compound & space group & theory & birefringence Δn & refractive index n \\
\hline
Ba2CaCl6 & Immm, no. 71 & r²SCAN, of the electrons alone & 0.006 & 1.692 \\
Th3N4 & R-3m & r²SCAN, of the electrons alone & 0.078 & 2.846 \\
ZrCl3 (zirconium trichloride) & C2/m, no. 12 & r²SCAN, of the electrons alone, at long wavelengths & 0.574 & 2.093 \\
Sr3Ru(CN)4 & Cm, no. 8 & r²SCAN, of the electrons alone, at long wavelengths & 0.498 & 2.315 \\
BiInTe3 & R3m, no. 160 & r²SCAN, of the electrons alone, at long wavelengths & 0.377 & 4.405 \\
MgGaAlSe4 & I-4, no. 82 & r²SCAN, of the electrons alone, at long wavelengths & 0.048 & 2.339 \\
RbCdScSe3 & Cmcm, no. 63 & r²SCAN, of the electrons alone, at long wavelengths & 0.493 & 2.402 \\
MgSbSe2I & C2/m, no. 12 & r²SCAN, of the electrons alone, at long wavelengths & 0.575 & 2.843 \\
NaPb2SbTe4 & Cmmm, no. 65 & r²SCAN, of the electrons alone & 0.402 & 4.273 \\
PbGeS2 & Pmc21, no. 26 & r²SCAN, of the electrons alone & 0.215 & 3.405 \\
NaBP2O7 & Aem2, no. 39 & r²SCAN, of the electrons alone, at long wavelengths & 0.022 & 1.444 \\
LaBi3S6 & Pmn21, no. 31 & r²SCAN, of the electrons alone, at long wavelengths & 0.366 & 3.254 \\
Ra2SrCl6 & I4/mmm, no. 139 & r²SCAN, of the electrons alone & 0.007 & 1.665 \\
K2S3 (potassium trisulfide) & Cmc21, no. 36 & r²SCAN, of the electrons alone, at long wavelengths & 0.401 & 1.967 \\
HgNbVO6 & C2/m, no. 12 & r²SCAN, of the electrons alone & 0.064 & 2.198 \\
Rb2P3 & Fmmm & r²SCAN, of the electrons alone, at long wavelengths & 0.307 & 2.105 \\
Sr2SnI6 & R-3m & r²SCAN, of the electrons alone & 0.227 & 2.050 \\
Pb2Ru(CN)6 & P-3, no. 147 & r²SCAN, of the electrons alone & 0.088 & 1.987 \\
LiAsTe2 & R-3m, no. 166 & HSE06+D3, of the electrons alone, at long wavelengths & 1.421 & 4.600 \\
LuCl3 (lutetium chloride) & Cmcm, no. 63 & r²SCAN, of the electrons alone, at long wavelengths & 0.197 & 1.900 \\
ThHgSbP & P3m1, no. 156 & HSE06, of the electrons alone, at long wavelengths & 0.323 & 3.970 \\
Ra2SrI6 & P-62m & r²SCAN, of the electrons alone & 0.043 & 2.023 \\
NaCuHfSe3 & Cmcm & r²SCAN, of the electrons alone, at long wavelengths & 0.902 & 2.996 \\
KNbB2O6 & Pmn21, no. 31 & r²SCAN, of the electrons alone, at long wavelengths & 0.017 & 1.783 \\